At the r²SCAN level, Y3WO6(BO3) in P63, #173 shows an energy above the ground-state hull of 9 meV atom⁻¹, a cohesive energy (E_coh) of 7.05 eV atom⁻¹, a ρ_calc of 6.06 g/cm^3 and a ΔH_f (incl. SOC) of -3.328 eV atom⁻¹.
According to r²SCAN, ZnTa2O5 in Cmcm, #63 has a formation energy of -2.41 eV atom⁻¹.
According to r²SCAN, BaIn2Sn2 in I4/mmm, #139 has a volume-normalized absorption cross section of a small nanosphere in water (400–700 nm) of 13 μm²/μm³ and a volume-normalized absorption cross section of a small nanosphere in water (700–1350 nm) of 4.6 μm²/μm³.
According to r²SCAN, Hg2P3Cl in C2/c, #15 (calculated at 300 K) has a median mean free path (MFP) of heat-conducting phonons of 10 nm, a median group speed of heat-conducting phonon modes of 1.6 km s⁻¹ and a thermal-conductivity-weighted median phonon lifetime of 7.6 ps.
At the r²SCAN level, SrBiO3 in C2/c, #15 shows a static dielectric constant of 26.5.
According to r²SCAN+rVV10, C15H18N2 in P-1, #2 has a mean atomic volume of 8.6 Å3/atom.
According to HSE06, a SrNi2(PO4)2(01-1) slab in P-1, #2 (O-terminated, with O and O beneath, from the bulk band edges) has a conduction band minimum below the vacuum level of 2.81 eV.
At the r²SCAN+rVV10 level, Na7USe6 in R3 shows an energy above the ground-state hull of 60 meV atom⁻¹, a cohesive energy (E_coh) of 3.44 eV atom⁻¹, a ρ_calc of 3.86 g/cm^3 and a ΔH_f (incl. SOC) of -1.298 eV atom⁻¹.
At the HSE06 level, a substitutional Te impurity at the As site neighboring a substitutional Mg impurity at the Ga site (TeAs–MgGa) in gallium arsenide (GaAs) shows a total magnetisation (charge state 0) of 0 μB.
At the r²SCAN level, Pd4Pt3Cu2 in C2/m, #12 shows a N(E_F) with SOC of 1.01 per eV per atom.
At the r²SCAN level, a Zr3AlO(001) slab in Cmcm, #63 shows a surface energy of 1.91 J/m^2.
According to r²SCAN, BaInSn in P3m1, #156 has a Ba 5d contribution to N(E_F) in states per eV per Ba atom of 0.55, an In 5s contribution to N(E_F) in states per eV per In atom of 0.044, an In 5p contribution to N(E_F) in states per eV per In atom of 0.30, a Sn 5s contribution to N(E_F) in states per eV per Sn atom of 0.014 and a Sn 5p contribution to N(E_F) in states per eV per Sn atom of 0.29.
At the r²SCAN level, Np2Co2In in P4/mbm, #127 shows a reflectivity at 450 nm of 53 %, a reflectivity at 550 nm of 54 %, a reflectivity at 633 nm of 58 % and a reflectivity at 650 nm of 58 %.
At the r²SCAN+rVV10 level, Ca2YN2 in R-3m shows an interlayer slip barrier per unit area of 0.90 meV Å⁻² and a barrier height for layer gliding (at the higher-barrier gap where there are two) of 0.90 meV Å⁻².
According to r²SCAN, RbPt2S3 in R-3m, #166 has a band gap pressure coefficient of -26.7 meV/GPa, a theoretical V(dE_g/dV) of 0.84 eV, a theoretical change in the smallest direct energy gap per unit volumetric strain of 1.02 eV and a bulk modulus under hydrostatic loading of 31.6 GPa.
According to MVS, CuHg2GaSe4 in I-42m, #121 has a CBM effective mass of 0.09 m_e.
At the r²SCAN with HSE06 band edges level, a substitutional Li impurity at the Ca site (LiCa) in calcium chromate (CaCrO4) in I41/amd, #141 (remark: further charges may be stable) shows a (0/-) thermodynamic transition level above the valence band edge of 1.24 eV and a (0/-) thermodynamic transition level below the conduction band edge of 2.46 eV.
At the r²SCAN+U level, RaLa2Cr2TiO9 in Cmmm, #65 shows a largest spin magnetic moment in an atom-centered sphere of 2.34 μB.
According to r²SCAN, a Ba2LaGaTe3Se2(100) slab in Ima2, #46 (remark: perhaps lowered by a distortion) has a surface energy of 0.43 J/m^2.
According to r²SCAN+rVV10, BiSbSe3 in Pnma, #62 has an energy above the ground-state hull of 13 meV atom⁻¹, a cohesive energy (E_coh) of 3.04 eV atom⁻¹, a ρ_calc of 6.35 g/cm^3 and a ΔH_f (incl. SOC) of -0.292 eV atom⁻¹.
According to r²SCAN+rVV10, Sr2InBiN in P4/mmm, #123 has an interband imaginary permittivity ε″ at 3 eV of 9.0 and an interband imaginary permittivity ε″ at 5 eV of 6.1.
At the r²SCAN level, CrFeIr2 in Pmm2, #25 shows a logarithmic derivative of the magnetic moment with respect to volume of 1.40 and a bulk modulus under hydrostatic loading of 223 GPa.
At the r²SCAN level, SrPd3In3 in P63/m shows a mean atomic volume of 23.0 Å3/atom.
According to HSE06 with spin–orbit coupling, tetradymite (Bi2Te2S) in R-3m has an undoped Seebeck coefficient at 300 K of -184 uV/K.
At the r²SCAN level, RbTlW2O8 in P-3m1 shows an effective mass of conduction electrons within the a–b plane of 6.7 m_e and a m_e* along c of 12 m_e.
At the HSE06 level, a substitutional C impurity at the Ge site (CGe) in a-O0.6667Ge0.3333 (site average) (remark: this method failed its lab check; a learned potential made the glass; the carrier often lies away from the defect) shows a (-/2-) thermodynamic transition level above the valence band edge of 3.99 eV, a (-/2-) thermodynamic transition level below the conduction band edge of 1.25 eV, a (0/2-) thermodynamic transition level above the valence band edge of 4.94 eV and a (0/2-) thermodynamic transition level below the conduction band edge of 0.29 eV.
According to r²SCAN with HSE06 band edges, a substitutional Zr impurity at the Sc site (ZrSc) in half-Heusler ScAuSn (growth conditions giving the lowest defect formation energy) has a formation energy ΔE_f with the Fermi level at the center of the bandgap of 0.04 eV.
At the r²SCAN level, CsAu2Cl2I in P21/m, #11 shows a CBM effective mass of 0.54 m_e.
At the r²SCAN+rVV10 with HSE06 band edges level, a substitutional Co impurity at the Ge site (CoGe) in stannite Ag2CdGeSe4 (growth conditions giving the lowest defect formation energy) shows a defect formation energy at the valence band maximum (q = +2) of 1.66 eV, a defect formation energy at the valence band maximum (q = +1) of 1.18 eV, a defect formation energy at the valence band maximum (q = 0) of 1.33 eV, a defect formation energy at the valence band maximum (q = -1) of 1.83 eV and a defect formation energy at the valence band maximum (q = -2) of 2.91 eV.
According to r²SCAN+U, a Fe7O8(01-1) slab in P-1, #2 (Fe4O4-terminated, with Fe3O4 beneath, from the bulk band edges) has a surface IP of 4.04 eV.
According to r²SCAN, Nb2IrB2 in Immm has a single-crystal elastic constant C44 of 128 GPa, a single-crystal elastic constant C55 of 202 GPa and a single-crystal elastic constant C66 of 210 GPa.
At the r²SCAN level, Nb3CoAl2C in Fd-3m, #227 shows a Nb 4d contribution to N(E_F) in states per eV per Nb atom of 0.59, a Co 3d contribution to N(E_F) in states per eV per Co atom of 1.17, an Al 3p contribution to N(E_F) in states per eV per Al atom of 0.12 and a C 2p contribution to N(E_F) in states per eV per C atom of 0.10.